Simulation summary

| Formula | Symmetry | System | Theory | Remark | Result |
|---|---|---|---|---|---|
| low-pressure Mg3BN3 | - | - | DFT-HSE06 | without LO-TO splitting | highest-frequency Γ mode without LO–TO splitting 1874 1/cm |
| ordered Ba0.25Sr0.75O | Pm-3m, No. 221 | temperature: 300 K | DFT-r2SCAN | - | cutoff frequency for 50% of the phonon heat transport 50 1/cm; cutoff frequency for 90% of the phonon heat transport 182 1/cm |
| Ba6ZnIn | I4/mmm, No. 139 | - | DFT-r2SCAN | - | logarithmic volume derivative of the magnetic moment 2.05; bulk modulus 12.0 GPa |
| ordered Cd0.5Zn0.5Te | P-4m2, No. 115 | holes | r2SCAN + SOC | - | Seebeck coefficient (1e+18 cm⁻³ doping, 900 K) 617 μV/K; Seebeck coefficient (1e+19 cm⁻³ doping, 900 K) 421 μV/K; Seebeck coefficient (1e+20 cm⁻³ doping, 900 K) 234 μV/K; Seebeck coefficient (1e+21 cm⁻³ doping, 900 K) 93 μV/K |
| Ca2Fe2N3 | C2/m, No. 12 | - | r2SCAN shifted to the HSE06 gap | - | computed offset of the absorption onset above the band gap 0.19 eV; direct absorption edge (α = 10 μm⁻¹) 1.74 eV; optical absorption coefficient for vertical transitions at a wavelength of 589 nm 25 per μm; limiting efficiency of a 0.5-micrometre-thick solar cell based on the direct absorption spectrum 25.8 % |
| Bi6ZnO4(AsO4)4 | P1, No. 1 | - | DFT-r2SCAN | - | computed minimum direct band gap 3.91 eV; bandgap calculated with spin–orbit coupling (SOC) 3.38 eV |
| Ir3Ge2 | Cmcm | - | DFT-r2SCAN | - | real part of the dielectric function at 633 nm 10; imaginary relative permittivity (2nk) at 633 nm 20 |
| MnPtCu2 | I4/mmm | - | DFT-r2SCAN | - | shear modulus μ 64.1 GPa; elastic modulus 170 GPa; Poisson's ratio 0.33; calculated density 11.8 g/cc; bulk modulus 167 GPa; universal anisotropy index (5G_V/GR + KV/KR − 6) 1.0 |
| Cs3SrMn2F9 | P-3m1, No. 164 | - | r2SCAN+U | - | average Bader volume per Cs atom 31.5 Å³; average Bader volume per Sr atom 16.2 Å³; average Bader volume per Mn atom 10.1 Å³; average Bader volume per F atom 15.1 Å³ |
| Lu3PBi2 | P-3m1, No. 164 | -2.25% biaxial (0001) strain at constant perpendicular cell length | DFT-PBEsol | - | electronic DOS in a window of about ±0.2 eV centered on the Fermi energy 0.265 states/eV per atom; strain energy 13.75 meV per atom; half-trace of the in-plane stress tensor (compression negative) -3.814 GPa |
| L21 Co2MnSi | - | dilute S dopant | DFT-r2SCAN | it replaces Si | solution energy at the solubility limit 2.32 eV; misfit volume ΔV 1.6 Å³ per solute atom |
| HfAl4C4 | P-3m1, No. 164 | - | the study of doping limits (r2SCAN, against HSE06's band edges) | - | Fermi-level limit for hole doping, measured upward from the top of the valence band 0.11 eV; n-type doping limit below the conduction band minimum -1.18 eV |
| NbV5Ir2 | P-4m2, No. 115 | - | DFT-r2SCAN | - | Drude plasma frequency 3.93 eV; rms electron group velocity at EF 4.22 ×10⁵ m/s; bulk resistivity × electron mean free path 13.8 ×10⁻¹⁶ Ω m²; lowest plasma frequency ωp 3.90 eV; maximum plasma frequency 3.98 eV; resistivity scaling figure of merit ρλ for the best axis 13.7 ×10⁻¹⁶ Ω m² |
| Ta2PdSe2S4 | C2/m, No. 12 | - | r2SCAN+rVV10 | - | solar energy absorption of an opaque layer 65 %; light transmittance τv of a 10 nm layer 43 %; width of the energy range where the principal components of Re ε differ in sign 0.00 eV; mean imaginary part of the interband dielectric function from 800 to 2500 nm 6.6 |
| SrNi4P2 | Cmmm | - | DFT-r2SCAN | - | DOS(EF) 0.80 per eV per atom |
| Li2B2Se5 | C2/c, No. 15 | - | DFT-r2SCAN | - | net magnetization 0.00 Bohr magnetons per atom |
| HfZr3In2C2 | P3m1 | - | DFT-r2SCAN | - | free-carrier plasma energy without interband screening 3.88 eV; lowest principal unscreened plasma frequency 1.74 eV; ħω of the lowest plasmon 15.51 eV; solar energy absorption of an opaque layer 48 %; light transmittance τv of a 10 nm layer 24 %; width of the energy range where the principal components of Re ε differ in sign 0.00 eV |
| KAu(SO4)2 | C2/c, No. 15 | - | DFT-r2SCAN | - | 46 component of the elastic stiffness tensor in Voigt notation -4.4 GPa |
| BeCdO2(110) surface | I-42d, No. 122 | 4.9 Å thick film | HSE03 | - | computed minimum direct energy gap 3.146 eV |
| film of ZrRh3 (100) [Pm-3m] on Ag3PO4 (100) [P-43n] | - | - | r2SCAN+rVV10 | - | shortest nearest-neighbour distance across the interface 2.08 Å; interface dipole (ID) -0.55 eV |
| Cu3Au-type Mn3Rh | - | - | DFT-r2SCAN | metallic, and in good metals electrons carry most of the heat | B/G ratio 1.62; longitudinal wave speed cL 5.41 km/s; transverse acoustic velocity 3.15 km/s; average elastic wave velocity vm 3.49 km/s; Debye temperature 431 K; minimum lattice thermal conductivity κ_min 1.1 W/m·K |
| K10Cd4Si4S17 | R3c, No. 161 | - | DFT-HSE06 | - | computed minimum direct band gap 3.67 eV |
| Ti4TaZn3 | P4/mmm | - | DFT-r2SCAN | - | Drude plasma frequency 2.37 eV; rms electron group velocity at EF 2.38 ×10⁵ m/s; bulk resistivity × electron mean free path 22.7 ×10⁻¹⁶ Ω m²; lowest plasma frequency ωp 1.62 eV; maximum plasma frequency 2.67 eV; resistivity scaling figure of merit ρλ for the best axis 18.7 ×10⁻¹⁶ Ω m² |
| La2(HPO3)3·2H2O | P-1, No. 2 | - | DFT-r2SCAN | - | effective mass of holes at 10° to the ab-plane normal 6.8 mₑ; hole effective mass along a direction 9° from [1−10] 17 mₑ |